When PaTcSiH2 [Cmcm] is calculated with r2SCAN, the states at Fermi level with spin-orbit coupling is 0.56 per eV per atom.
When AuZn3 [Pmmn] is calculated with r2SCAN, the states at Fermi level with spin-orbit coupling is 0.21 per eV per atom.
We ran r2SCAN on CoRhIr4 [Cmc21] and found that its states at Fermi level with spin-orbit coupling is 0.95 per eV per atom and its cohesive energy with spin-orbit coupling is 5.88 eV/atom.
We ran r²SCAN+rVV10 on ordered Mg0.2Hg0.8Te [P3m1] and found that its states at Fermi level with spin-orbit coupling is 0.00 per eV per atom.
When Cu2HgGeTe2Se2 [Fmm2] is calculated with r²SCAN+rVV10, the states at Fermi level with spin-orbit coupling is 0.02 per eV per atom.
When LaNiPdSnAs [P4/nmm] is calculated with r2SCAN, the states at Fermi level with spin-orbit coupling is 0.49 per eV per atom.
When La3AgSn [C2/m] is calculated with r2SCAN, the states at Fermi level with spin-orbit coupling is 0.83 per eV per atom.
We ran r2SCAN on Sr2Pd4AuSb3 [P-4m2] and found that its states at Fermi level with spin-orbit coupling is 0.43 per eV per atom.